First-principles data

Q: What does DFT-r2SCAN give for triclinic Zr3V4Fe2 (P-1, #2)?
A: The resistivity–mean free path product along the worst axis is 24.0 ×10⁻¹⁶ Ω m² and the transport spin polarisation is 43 %.

Q: What does r2SCAN+SOC give for orthorhombic YCuS2 (P212121, #19) (remark: The undoped crystal's own electrons and holes change the coefficient by 10 μV/K or more up to 10¹⁸ per cm³ at 900 K, and the second set's often at heavier doping and lower temperature too. Those values hang on the gap, and on giving electrons and holes the same relaxation time. r2SCAN usually makes a gap too narrow. HSE06 gives these bands a gap of 2.10 eV)?
A: The undoped conductivity σ divided by scattering time τ at 900 K is 0.0021 ×10¹⁸ per Ω m s.